K2Ag(HF2)I2 in C2221 by r2SCAN+rVV10 -> electron Fröhlich coupling constant α 2.78, Eb of the large electron polaron 72.6 meV, Fröhlich polaron mass for electrons 0.638 m_e, total (electronic + ionic) dielectric constant used for polaron modeling 7.5, mode-averaged longitudinal polar-optical phonon energy 25 meV